* HgCu₂K₃Cl₉ in C2/m: r²SCAN+rVV10 volume per atom 23.8 A^3/atom
* Sn₂Ir₂Ca in P4/nmm: r2SCAN incompressibility 121 GPa
* RbKOsCl6 in P312: HSE06 calculated electronic band gap 1.67 eV
* Zn₅PdCa₂ in Cmcm: r2SCAN principal component of the electric field gradient at the palladium site 7.52 ×10²¹ V/m², asymmetry parameter η of the Pd EFG tensor 0.45, Pd quadrupolar coupling constant CQ (absolute value) 120 MHz, highest Pd NQR frequency 34.7 MHz
* PuNa₂CsI₆ in R3: r²SCAN+rVV10 volume per atom 43.0 A^3/atom
* Ca₁₂P₆N in R3̄: r²SCAN+rVV10 principal component of the electric field gradient at the phosphorus site -1.98 ×10²¹ V/m², principal component of the electric field gradient at the nitrogen site 1.32 ×10²¹ V/m², asymmetry parameter η of the N EFG tensor 0.00, N quadrupolar coupling constant CQ (absolute value) 0.654 MHz, highest N NQR frequency 0.490 MHz
* zircon-type scandium arsenate(100) in I4₁/amd, terminated by O over ScAsO₂: r2SCAN vertical relaxation of surface oxygen (negative towards the centre of the slab) -0.02 Å
* PdZrSc₂ in P4/mmm, +0.5% (001) biaxial strain: LDA (remark: doubtful: the average over energy may be far from the value at the Fermi level itself, and can even change the other way) DOS near EF (about ±0.2 eV) 1.150 states/eV per atom
* a-Al₀.₅P₀.₅O₁.₂₂N₀.₅₂ on a GaN substrate: dielectric-dependent PBE0 (remark: a learned potential made the glass) calculated Eg (insulator) 7.11 eV
* hexagonal Zr(0001)/tetragonal GeO₂(110) Schottky contact: r²SCAN+rVV10 with HSE06 band edges (remark: this method failed a lab check: a barrier's change between two metals on one substrate) φBn -0.06 eV, φBp 3.81 eV
* wurtzite-stannite MgCu₂SiS₄: r2SCAN slope of Eg(T) at 300 K from lattice expansion alone -0.15 meV/K, thermal-expansion term of the zero-point band-gap renormalisation -38 meV, implicit (lattice dilation) shift of Eg at 300 K from its static-lattice value -62 meV
* Gd2O3 in Ia-3: r2SCAN lattice vibrational free energy at 50 K 53 meV per atom, lattice vibrational free energy at 100 K 51 meV per atom, lattice vibrational free energy at 200 K 40 meV per atom, lattice vibrational free energy at 298 K 19 meV per atom, lattice vibrational free energy at 600 K -81 meV per atom, lattice vibrational free energy at 1000 K -270 meV per atom
* UAg₃S₄ in P2/c: r2SCAN distance to the convex hull 0.0 meV per atom, E_coh per atom 4.01 eV atom⁻¹, calculated density 7.03 g/cc, ΔHf (incl. SOC) -0.778 eV atom⁻¹
* Sc₂Te₂Se in Imm2: a fit to the RPA's screening (on r²SCAN's bands) screening parameter 1.21 Å⁻¹
* ZnBr2, neutral Zn vacancy in a sheet, 36-atom cell, Zn-rich: LDA (remark: doubtful: it includes the strain energy of another functional's geometry) energy of formation 4.47 eV
* Au₂Mg₃Ba₂ in C2/m: r2SCAN single-crystal elastic constant C46 2.2 GPa
* tetragonal InGaSb₂(100) [zincblende (110)] deposited on tetragonal Sr₃SiO₅(101): r²SCAN+rVV10 with HSE06 band edges hole barrier from the film into the substrate 2.77 eV, electron barrier from the substrate into the film -2.73 eV
* silicon dicarbodiimide (Si(CN₂)₂) in Pn3̄m, P(Si), assuming phase equilibrium with the bulk decomposition products: r²SCAN with HSE06 band edges (remark: The perfect crystal gains by a distortion that a defect or a carrier set off in another calculation, so it is probably unstable at 0 K, and these numbers are for the undistorted form) formation energy for EF in the middle of the band gap 1.43 eV
* ThSi in Pnma: r2SCAN elastic shear modulus 38 GPa, modulus of elasticity 101 GPa
* Cmc21 BaMgF4(010) on Fd-3m Ge(110): r²SCAN+rVV10 ideal work of separation (W_sep) 0.428 J/m^2, minimum atom–atom distance between film and substrate 2.46 Å, interfacial dipole -0.651 eV
* TiSi₂(001) (Fddd)/hexagonal CdS(0001)A interface: r²SCAN+rVV10 (remark: this method failed a lab check: work of separation) ideal work of separation (W_sep) 1.34 J/m^2
* AlGa₃P₄ in P4̄3m, Pᵢ: r²SCAN with HSE06 band edges unpaired electron count at charge +1 0.00, unpaired electron count at charge 0 1, unpaired electron count at charge -1 0.00
* BiLuO₃ in C2/c, Cl(O), 8f site at (0.17, 0.46, 0.37): r²SCAN with HSE06 band edges ZPL for capture of a valence-band hole (initial charge state 0) 3.20 eV, relaxation energy for hole capture in charge state 0 1.41 eV, mean phonon energy of the q → q + 1 hole-capture transition with q = 0 31 meV, classical activation barrier to radiationless hole capture at a centre of charge 0 0.57 eV, peak emission energy Eem for hole capture at charge 0 (if radiative) 1.80 eV, 300 K emission peak width (FWHM) for capture of a VBM hole by the 0 charge state 0.67 eV
* Be₅Co(110) in F4̄3m, terminated by half a layer of Be over CoBe₃: r2SCAN surface energy γ 2.49 J/m^2